Computed values

Compound & Symmetry & Functional & Remark & Complexity factor of the electrons in HSE06 & Electron mass in HSE06, in the lightest direction [mₑ] & Electron mass in HSE06, in the heaviest direction [mₑ] & Least vertical distance from the electrons' band to the next, near its edge, in HSE06 [eV] & Assured complexity factor of the electrons in HSE06 & Assured density-of-states mass of the electrons in HSE06 [mₑ] \\
\hline
Nb$_{2}$O$_{6}$Ta & P4$_{2}$/mnm & HSE06 & without spin-orbit coupling & 2.1 & 0.81 & 1.18 & 0.00 & 2.1 & 1.50 \\
Ba(ClO3)2 & Fdd2 & HSE06 & - & 2.3 & 2.34 & 14.69 & 0.00 & 2.3 & 5.75 \\